First-principles data

Task: estimate the r²SCAN result for Cl1 F6 La1 Ti1 [#62].
Answer: net moment m per formula unit 0.00 μ_B